We ran r2SCAN on IrMg2 (space group I4/mmm) and found that its shear modulus is 55.1 GPa, its Young's modulus is 136 GPa, its Poisson ratio is 0.23, its density is 8.07 g/cm³, its hydrostatic bulk modulus is 72.3 GPa and its universal anisotropy index is 2.8.
We ran r2SCAN on InPdRuSc (space group F-43m) and found that its shear modulus is 65.3 GPa, its Young's modulus is 172 GPa, its Poisson ratio is 0.31, its density is 9.12 g/cm³, its hydrostatic bulk modulus is 153 GPa and its universal anisotropy index is 0.46.
When TiRe3N2 (space group P63/mmc) is calculated with r2SCAN, the shear modulus is 248 GPa and the Young's modulus is 610 GPa.
When Mn2O6V (space group P42/mnm) is calculated with r2SCAN+U, the shear modulus is 127 GPa and the Young's modulus is 324 GPa.
When C8H12Br2O (space group P-1) is calculated with r2SCAN+rVV10, the shear modulus is 6.0 GPa, the Young's modulus is 15.4 GPa, the Poisson ratio is 0.29, the density is 2.18 g/cm³, the hydrostatic bulk modulus is 12.1 GPa and the universal anisotropy index is 1.3.
We ran r2SCAN on CaPd6Sb (space group P4/mmm) and found that its shear modulus is 44.3 GPa, its Young's modulus is 119 GPa, its Poisson ratio is 0.35, its density is 9.98 g/cm³, its hydrostatic bulk modulus is 130 GPa and its universal anisotropy index is 0.74.
When Ca3Cu4 (space group Cmcm) is calculated with r2SCAN, the shear modulus is 21.5 GPa, the Young's modulus is 56.6 GPa, the Poisson ratio is 0.32, the density is 4.25 g/cm³, the hydrostatic bulk modulus is 51.0 GPa and the universal anisotropy index is 0.25.
When Ba2O9Ru3 (space group I23) is calculated with r2SCAN, the shear modulus is 53 GPa and the Young's modulus is 135 GPa.
We ran r2SCAN on SrPtP (space group P213) and found that its shear modulus is 34.6 GPa, its Young's modulus is 92.4 GPa, its Poisson ratio is 0.34, its density is 7.96 g/cm³, its hydrostatic bulk modulus is 94.6 GPa and its universal anisotropy index is 0.31.
When AsCa3Sb (space group Pnma) is calculated with r2SCAN+rVV10, the shear modulus is 20 GPa and the Young's modulus is 51 GPa.
We ran r2SCAN on Hg2NiTeO6 (space group R-3) and found that its shear modulus is 63 GPa and its Young's modulus is 167 GPa.
When Co2Sn3Se3 (space group R-3) is calculated with r2SCAN, the shear modulus is 61.4 GPa, the Young's modulus is 150 GPa, the Poisson ratio is 0.22, the density is 7.11 g/cm³, the hydrostatic bulk modulus is 90.6 GPa and the universal anisotropy index is 0.19.
When NiPt2Y3Zn3 (space group P-62m) is calculated with r2SCAN, the shear modulus is 35.0 GPa, the Young's modulus is 94.4 GPa, the Poisson ratio is 0.35, the density is 8.92 g/cm³, the hydrostatic bulk modulus is 105 GPa and the universal anisotropy index is 0.23.
When CaCr2O6 (space group C2/m) is calculated with r2SCAN+U, the shear modulus is 29.5 GPa, the Young's modulus is 70.3 GPa, the Poisson ratio is 0.19, the density is 3.13 g/cm³, the hydrostatic bulk modulus is 28.8 GPa and the universal anisotropy index is 5.4.
When MnAgAu4Al2 (space group R-3m) is calculated with r2SCAN, the shear modulus is 19.0 GPa, the Young's modulus is 54.3 GPa, the Poisson ratio is 0.43, the density is 12.7 g/cm³, the hydrostatic bulk modulus is 131 GPa and the universal anisotropy index is 15.
When H2HfN4Ta2 (space group P-3m1) is calculated with r2SCAN, the shear modulus is 78.5 GPa and the Young's modulus is 188 GPa.
We ran r2SCAN on La4O4S3 (space group Amm2) and found that its shear modulus is 37.9 GPa, its Young's modulus is 99.0 GPa, its Poisson ratio is 0.31, its density is 5.38 g/cm³, its hydrostatic bulk modulus is 84.4 GPa and its universal anisotropy index is 0.97.
When Au5CaY4 (space group P4/mmm) is calculated with r2SCAN, the shear modulus is 31.1 GPa, the Young's modulus is 82.8 GPa, the Poisson ratio is 0.33, the density is 9.88 g/cm³, the hydrostatic bulk modulus is 82.4 GPa and the universal anisotropy index is 0.00.
When Co2MnO12Sc6 (space group I41/amd) is calculated with r2SCAN+U+rVV10, the shear modulus is 72 GPa and the Young's modulus is 188 GPa.
When CaAg5In (space group I-4m2) is calculated with r2SCAN, the shear modulus is 20.6 GPa, the Young's modulus is 56.7 GPa, the Poisson ratio is 0.38, the density is 8.16 g/cm³, the hydrostatic bulk modulus is 77.1 GPa and the universal anisotropy index is 1.0.
We ran r2SCAN on MgRu4Sn3 (space group I4/mmm) and found that its shear modulus is 101 GPa, its Young's modulus is 257 GPa, its Poisson ratio is 0.27, its density is 10.2 g/cm³, its hydrostatic bulk modulus is 184 GPa and its universal anisotropy index is 0.00.
When Ag2AuGe2P6Si3 (space group Cm) is calculated with r2SCAN, the shear modulus is 33 GPa and the Young's modulus is 88 GPa.
We ran r2SCAN+rVV10 on BaCuScSeTe2 (space group Cmcm) and found that its shear modulus is 31.0 GPa, its Young's modulus is 77.2 GPa, its Poisson ratio is 0.25, its density is 5.95 g/cm³, its hydrostatic bulk modulus is 50.6 GPa and its universal anisotropy index is 0.23.
We ran r2SCAN+rVV10 on BeCdSe2 (space group Pna21) and found that its shear modulus is 29 GPa and its Young's modulus is 75 GPa.